Simulation summary

C12H11Fe2NO8S2 [No. 2], 57Fe nuclear gamma resonance (NGR) spectrum by r²SCAN+rVV10 => average Mössbauer isomer shift with respect to α-iron -0.20 mm/s